Sc2Rh5InSi2 (space group P4/mbm) | r²SCAN | DOS at the Fermi level 0.36 per eV per atom
ScMnCa2O6 (space group P2_1/c, #14) | r²SCAN+U | DOS at the Fermi level 0.76 per eV per atom
GaHfPt2 (space group P6_3/mmc, #194) | r²SCAN | DOS at the Fermi level 0.41 per eV per atom
Ag6SbO6 (space group P-31c, #163) | r²SCAN | DOS at the Fermi level 0.34 per eV per atom
SnPdCuS4 (space group Imma, #74) | r²SCAN | DOS at the Fermi level 0.27 per eV per atom
Zn5Pd2Y (space group Immm, #71) | r²SCAN | DOS at the Fermi level 0.37 per eV per atom
Sn2In3Ca (space group Cmmm, #65) | r²SCAN | DOS at the Fermi level 0.54 per eV per atom
AuGe13Si17P (space group P1, #1) | r²SCAN | DOS at the Fermi level 0.11 per eV per atom
Hf2FeZn (space group P4/mmm) | r²SCAN | DOS at the Fermi level 0.57 per eV per atom
Ir5Al (space group Cmmm) | r²SCAN | DOS at the Fermi level 0.82 per eV per atom
Bi2FeCe4 (space group I4/mmm, #139) | r²SCAN+rVV10 | DOS at the Fermi level 0.82 per eV per atom
Mo3W4V4 (space group C2/m, #12) | r²SCAN | DOS at the Fermi level 0.52 per eV per atom
PtLaSr2O6 (space group Fm-3m, #225) | r²SCAN | DOS at the Fermi level 0.40 per eV per atom
Ga5ZnCo6 (space group Cmmm, #65) | r²SCAN | DOS at the Fermi level 0.25 per eV per atom
Al3AgLa (space group I4mm, #107) | r²SCAN | DOS at the Fermi level 0.26 per eV per atom
Pt7InSi2 (space group I4/mmm) | r²SCAN | DOS at the Fermi level 0.28 per eV per atom
CaCu8In3 (space group R3m) | r²SCAN | DOS at the Fermi level 0.47 per eV per atom
RhBa5 (space group Pmma, #51) | r²SCAN | DOS at the Fermi level 0.77 per eV per atom
Ga8PtSc2 (space group P4/mmm, #123) | r²SCAN | DOS at the Fermi level 0.32 per eV per atom
Ni2FeMo (space group I4/mmm, #139) | r²SCAN | DOS at the Fermi level 0.69 per eV per atom
Pt12Rh3Ni (space group P4/mmm, #123) | r²SCAN | DOS at the Fermi level 1.29 per eV per atom
AlAu4Cu3 (space group I4/mmm, #139) | r²SCAN | DOS at the Fermi level 0.28 per eV per atom
GaTi8Sb2 (space group C2/m, #12) | r²SCAN | DOS at the Fermi level 0.52 per eV per atom
PtRhMo2 (space group Pmm2, #25) | r²SCAN | DOS at the Fermi level 0.53 per eV per atom